Rb2Cu2PuTe4 (C2/m) was studied in r2SCAN+rVV10, where its site-resolved magnetic moment (Cu) equals -0.05 μ_B and its site-resolved magnetic moment (Pu) equals 4.71 μ_B.
Zr2CrNiIr2Al2 (P-4m2) was studied in r2SCAN, where its modulus of the Cr atomic spin moment with SO coupling equals 3.17 μ_B, its modulus of the Ni atomic spin moment with SO coupling equals 0.76 μ_B and its total spin mag. moment incl. SO coupling equals 2.05 μB per formula unit.
Within r2SCAN+rVV10, P63/mmc Be(0001) on I-42d AgGaTe2(110) (remark: this method failed a lab check: work of separation) is found to have an interfacial work of separation of 0.861 J m⁻².
Si_As in Li4InAsO6 (C2) was studied in HSE06 (remark: further charges may be stable), where its ε(0/-) − Ev equals 1.05 eV and its Ec − ε(0/-) equals 3.84 eV.
Within r2SCAN, FeRu4Ir3 (Pmn21) is found to have a net spin moment of 0.00 μB per atom.
Within PBEsol, RbRhSe2 (R-3m) is found to have a mean atomic volume of 23.4 Å³ per atom.
Interstitial H in TlYTeSe (P63mc) was studied in the study of a defect (r2SCAN+rVV10, against HSE06's band edges), where its defect formation enthalpy at mid-gap EF under the growth conditions most favourable to the defect equals 1.16 eV.
Within r2SCAN with HSE06 band edges, Te_C in diamond (C) (in the growth that favours it most) is found to have a defect formation energy ΔHD,q (q = +2, EF = EV) of 13.39 eV, a defect formation energy ΔHD,q (q = +1, EF = EV) of 16.50 eV and a defect formation energy ΔHD,q (q = 0, EF = EV) of 20.56 eV.
Within r2SCAN+rVV10, C8H4K2O4 (P21/c) is found to have a single-axis rms displacement u_rms (K, 0 K) of 0.063 angstrom, a single-axis rms displacement u_rms (H, 0 K) of 0.137 angstrom, a single-axis rms displacement u_rms (C, 0 K) of 0.064 angstrom and a single-axis rms displacement u_rms (O, 0 K) of 0.073 angstrom.
MnGaAlSe4 (I-4) (at 600 K) was studied in r2SCAN+rVV10, where its lattice contribution to the thermal conductivity along a within one grain of size 100 nm equals 1.9 W/(m K), its phonon thermal conductivity in the b direction inside one 100 nm grain equals 1.9 W/(m K) and its lattice contribution to the thermal conductivity along c within one grain of size 100 nm equals 2.5 W/(m K).
Within r2SCAN with HSE06 band edges, Zr_i in HfZrO4 (P-1) (in the growth that favours it most) (remark: further charges may be stable) is found to have a defect formation energy ΔHD,q (q = +4, EF = EV) of -9.93 eV, a defect formation energy ΔHD,q (q = +3, EF = EV) of -7.14 eV, a defect formation energy ΔHD,q (q = +2, EF = EV) of -3.63 eV and a defect formation energy ΔHD,q (q = 0, EF = EV) of 4.83 eV.
PrCuCd (P-62m) was studied in r2SCAN, where its reflection dip wavelength λ_dip equals 400 nm and its reflectance R(λ_dip) equals 44 %.
Cs2AgScCl6 (Fm-3m) was studied in r2SCAN+rVV10, where its shortest Sc–Cl distance equals 2.49 angstrom, its shortest Ag–Cl distance equals 2.70 angstrom and its shortest Cs–Cl distance equals 3.67 angstrom.
(NH4)4P2O7 (C2/c) was studied in r2SCAN+rVV10, where its electric field gradient Vzz at P equals 6.17 ×10²¹ V/m² and its electric field gradient asymmetry η at the phosphorus nucleus equals 0.03.
HfTi2Ga3 (P-3m1) was studied in r2SCAN, where its density of states within about 0.2 eV of the Fermi energy equals 0.818 states/eV per atom.
Within r2SCAN+U shifted to the HSE06 gap, CsCoPdF6 (Imma) is found to have a calculated absorption edge offset above Eg of 0.03 eV, an energy at which direct absorption first reaches 10 per micrometre of 2.43 eV, a direct absorption coefficient at 589 nm of 5.1 per μm and an ideal solar cell efficiency for a 0.5 μm thick absorber with direct absorption only of 22.6 %.
Within HSE06, Tl3Ac2NpS6 (C2/m) is found to have a calculated direct gap Eg^dir of 2.48 eV.
MgHgZn2Te4 (P-4m2) was studied in HSE06, where its lowest zone-centre optic mode frequency (negative when imaginary) equals 30.26 cm^-1.
Within r2SCAN + SOC, hole transport in YCuMgSe3 (P21/m) (remark: The undoped crystal's own electrons and holes change the coefficient by 10 μV/K or more up to 10¹⁸ per cm³ at 900 K, and the second set's often at heavier doping and lower temperature too. Those values hang on the gap, and on giving electrons and holes the same relaxation time. r2SCAN usually makes a gap too narrow) is found to have a maximum PF/τ at 300 K of 11 ×10¹⁰ W/(m K² s), a maximum PF/τ at 600 K of 17 ×10¹⁰ W/(m K² s) and a maximum PF/τ at 900 K of 21 ×10¹⁰ W/(m K² s).
Within r2SCAN, crystalline Pd on amorphous HfO2 (remark: a learned potential made the glass; this method failed its lab check) is found to have an effective work function of 5.074 eV.
KNaNpBr6 (P-31c) was studied in r2SCAN+U, where its 3p orbital population per K atom (occupied states) equals 6.0, its occupied K 3p band center relative to the valence band maximum equals -11.92 eV, its 6d orbital population per Np atom (occupied states) equals 2.2, its 5f orbital population per Np atom (occupied states) equals 3.8, its occupied Np 5f band center relative to the valence band maximum equals -0.93 eV and its 4p orbital population per Br atom (occupied states) equals 5.4.
Within r2SCAN shifted to the HSE06 gap, Hf2O(AsO4)2 (C2/m) is found to have a n(589 nm) at 10° from c of 1.79, an index of refraction along b at a wavelength of 589 nm of 1.82 and a n(589 nm) nearly ⊥ bc of 1.82.
PbF4 (I4/mmm) was studied in r2SCAN+rVV10, where its phonon free energy Fph(50 K) equals 44 meV per atom, its phonon free energy Fph(100 K) equals 40 meV per atom, its phonon free energy Fph(200 K) equals 23 meV per atom, its phonon free energy Fph(298 K) equals -4 meV per atom, its phonon free energy Fph(600 K) equals -126 meV per atom and its phonon free energy Fph(1000 K) equals -345 meV per atom.
Within r2SCAN with HSE06 band edges, Zr_Y in Y2WO6 (P212121) (site 4a at 0.02 0.1 0.47, in the growth that favours it most) (remark: further charges may be stable) is found to have a defect formation energy ΔHD,q (q = +1, EF = EV) of -3.29 eV and a defect formation energy ΔHD,q (q = 0, EF = EV) of 0.55 eV.